Calculated properties

At the r²SCAN+rVV10 shifted to the HSE06 gap level, C4H18Cl4MnN8O4 (P2_1/c) shows a refractive index at 589 nm (at 29° from a) of 1.55, a refractive index at 589 nm (along b) of 1.70 and a refractive index at 589 nm (at 11° from c) of 1.72. At the r²SCAN+U+rVV10 shifted to the HSE06 gap level, the lead manganese oxide Pb2Mn3O8 (C2/m) shows a refractive index at 589 nm (at 4° from a) of 2.71, a refractive index at 589 nm (along b) of 2.72 and a refractive index at 589 nm (nearly perpendicular to the ab plane) of 2.81. According to r²SCAN shifted to the HSE06 gap, ordered Ba1.5Ca0.5GeO4 (P-3m1) has a refractive index at 589 nm (across c) of 1.82 and a refractive index at 589 nm (along c) of 1.88. At the r²SCAN shifted to the HSE06 gap level, Ba2Zn2(PO4)2(TeO3) (P21/c) shows a refractive index at 589 nm (nearly perpendicular to the bc plane) of 1.75, a refractive index at 589 nm (at 5° from c) of 1.78 and a refractive index at 589 nm (along b) of 1.79.